Computed values

With DFT (r2SCAN), we obtain for tetragonal EuMnNH2 in P4/mmm, #123 a number of 2p electrons per nitrogen atom in filled states of 4.1, an occupied N 2p band center relative to the Fermi level of -3.62 eV, a number of 1s electrons per hydrogen atom in filled states of 1.1 and an occupied H 1s band center relative to the Fermi level of -6.06 eV.

Calculations on triclinic Pd3InP in P1, #1 with DFT (r2SCAN) (remark: metallic, and in good metals electrons carry most of the heat) yield a ratio of bulk modulus to shear modulus of 4.28, a compressional wave velocity of 3.92 km s⁻¹, a shear sound velocity of 1.65 km s⁻¹, a mean sound velocity v_m of 1.87 km s⁻¹, a Debye temp. of 217 K and a theoretical minimum κ_L of 0.61 W m-1 K-1.

Calculations on orthorhombic NaBi3O4Br2 in Amm2, #38 with DFT (r2SCAN) yield an E_hull of 0.0 meV/atom, an atomization energy per atom of 3.62 eV/atom, a density of 7.38 g/cm^3 and a formation energy per atom including spin-orbit coupling of -1.296 eV/atom.

Calculations on LaInTe2 in R3m with r2SCAN+rVV10 shifted to the HSE06 gap yield a calculated onset energy in excess of the band gap E_g of 1.08 eV, an energy at which direct absorption first reaches 10 per micrometre of 1.96 eV, a direct optical absorption coefficient α at λ = 589 nm of 15 per μm and an ideal solar cell efficiency for a 0.5 μm thick absorber with direct absorption only of 7.7 %.

Calculations on a neutral Co vacancy defect (Vac_Co) (site 3 of 5) in trigonal NbCo3 in P3m1, #156 (36-atom cell, Co-rich) with DFT (PBEsol) (remark: not the ground state) yield a defect formation enthalpy ΔH_f of 1.70 eV.

With r2SCAN+rVV10, we obtain for an alumina(100) (C2/m)/magnesium germanium phosphide (001) (I-42d) stack an ideal work of separation of 0.630 J/m², a minimum distance across the interface d_min of 2.12 Å and a potential step due to the interface dipole of -0.104 eV.

With DFT (r2SCAN), we obtain for monoclinic Zn3Al in C2/m, #12 a number of 3d electrons per zinc atom in filled states of 10, an occupied Zn 3d band center relative to the Fermi level of -7.92 eV, a number of 3p electrons per aluminum atom in filled states of 3.1 and an occupied Al 3p band center relative to the Fermi level of -4.40 eV.

Calculations on n-type conduction in rhombohedral Sr3Sc4O9 in R3, #146 with r2SCAN with spin–orbit coupling yield a S (300 K, doping 1e+18 cm⁻³) of -628 uV/K, a S (300 K, doping 1e+19 cm⁻³) of -434 uV/K, a S (300 K, doping 1e+20 cm⁻³) of -263 uV/K and a S (300 K, doping 1e+21 cm⁻³) of -124 uV/K.

Calculations on a neutral Al vacancy defect (Vac_Al) (14-fold site) in monoclinic CaFe4Al8 in C2/m, #12 (26-atom cell, from the pure elements) with DFT (PBEsol) yield a defect formation enthalpy ΔH_f of 2.39 eV.

Calculations on crystalline MoAlC2 in contact with a-HfO2 with r2SCAN with HSE06 band edges (remark: a learned potential made the glass; doubtful) yield a Schottky barrier height for holes of 4.313 eV.

With BLYP, we obtain for monoclinic Ga2SeTeS in Cc, #9 a hole conductivity effective mass (directional harmonic mean) of 0.934 m₀.

With DFT (r2SCAN), we obtain for orthorhombic PtSnSe in Pca21, #29 (at 600 K) a lattice thermal conductivity κ_L of 4.7 W m-1 K-1, an isotopically pure κ_ph of 4.8 W m-1 K-1, a κ_L at 100 nm grain size of 3.0 W m-1 K-1, a lattice thermal diffusivity of 2.4 mm²/s, a constant-volume volumetric heat capacity ρc_v of 1.95 MJ/(m³ K) and a heat-capacity-weighted mean anharmonic linewidth relative to frequency (%) of 1.0.

With r2SCAN with HSE06 band edges, we obtain for Cl on S's site in FePS in P21/c (in the growth that favours it most) a formation energy (charge +1, Fermi level at VBM) of 1.22 eV, a formation energy (charge 0, Fermi level at VBM) of 1.96 eV and a formation energy (charge -1, Fermi level at VBM) of 3.30 eV.

Calculations on a Mg-for-Ga substitution (Mg_Ga) in rhombohedral ordered Ga0.5Al0.5Sb in R3m, #160 with r2SCAN+rVV10 with HSE06 band edges yield a charge-state transition level (-/0) referenced to the VBM of 0.03 eV and a charge-state transition level (-/0) under the CBM of 1.02 eV.

With DFT (r2SCAN), we obtain for monoclinic Ba3ZnSn3 in C2/m, #12 a modulus of rigidity (G) of 20.1 GPa, a Young's modulus of elasticity of 49.9 GPa, a Poisson's ratio σ of 0.24, a density of 5.61 g/cm^3, a bulk modulus of 32.4 GPa and an elastic anisotropy index Aᵁ of 0.39.

Calculations on NaLiY2Te4 in P2/m with r2SCAN+rVV10 yield an average QTAIM charge of Na of 0.85 e, an average QTAIM charge of Li of 0.91 e, an average QTAIM charge of Y of 1.87 e and an average QTAIM charge of Te of -1.38 e.